First-principles data

Crystal; Space group; Theory; Result
orthorhombic SnHgAg2Se2S2; Fmm2; r2SCAN+rVV10; "solar energy absorption of an opaque layer 73 %; daylight transmission at 10 nm thickness 60 %; hyperbolic bandwidth 0.00 eV; ⟨ε_2^inter⟩ (800–2500 nm) 2.9"
Tl4SnSe3; I4/mcm; r2SCAN+rVV10; "solar energy absorption of an opaque layer 52 %; daylight transmission at 10 nm thickness 19 %; hyperbolic bandwidth 0.00 eV; ⟨ε_2^inter⟩ (800–2500 nm) 7.1"
orthorhombic PdKBrF2; Cmcm; r2SCAN; "solar energy absorption of an opaque layer 48 %; hyperbolic bandwidth 2.38 eV; ⟨ε_2^inter⟩ (800–2500 nm) 6.0"
CdSnAsP; R3m; r2SCAN+rVV10; "solar energy absorption of an opaque layer 65 %; daylight transmission at 10 nm thickness 47 %; hyperbolic bandwidth 0.00 eV; ⟨ε_2^inter⟩ (800–2500 nm) 4.0"